Computed values

Hf–Si–O glass (25 at.% Hf, 8.3 at.% Si and 66.7 at.% O) was studied in r²SCAN+rVV10 (remark: a learned potential made the glass), where its Cahill-Pohl lower limit to the thermal conductivity at 300 K equals 0.92 W/m·K, its Cahill–Pohl κ_min in the high-temperature limit equals 1.0 W/m·K, its compressional wave velocity equals 4.87 km s⁻¹ and its transverse sound velocity equals 2.58 km s⁻¹.

Cu and Rb on each other's sites in RbCu4Se3 (space group P4/mmm) (charge: 0) was studied in r2SCAN meta-GGA (remark: ends as another defect, in which an exchanged atom lies far from the site that it was given), where its antisite pair formation energy (nearby sites) equals 1.93 eV.

The point defect Hf(V) in Ta2VSi2 (space group P4/mbm) (on 1 of 6 sublattice sites) was studied in revTPSS, where its mean density of states in a window of roughly ±0.4 eV centred on EF equals 0.610 states/eV per atom.

Ag3CuBr6 (space group P2_1/c) was studied in r²SCAN+rVV10, where its dNN(Cu–Br) equals 2.43 Å and its dNN(Ag–Br) equals 2.62 Å.

Ir5ZnGa4 (space group P4/mmm) was studied in r2SCAN meta-GGA, where its total magnetic moment per atom equals 0.00 Bohr magnetons per atom.

BaPdGa (space group P2_1/c) was studied in GGA-PBEsol, where its calculated bandgap energy equals 0.00 eV.

AgMg2WO6 (space group P1) was studied in r2SCAN meta-GGA, where its electron effective mass equals 2.40 m_e.

a BaNi(SO4)2(1 0 0) slab (space group C2/m) (outermost layer O, subsurface O) was studied in r²SCAN+U, where its ESS − EV (filled surface states) equals 0.30 eV, its offset of the empty surface band minimum below the bulk CBM equals 0.65 eV and its azimuthally averaged tensile surface stress equals 0.8 N/m.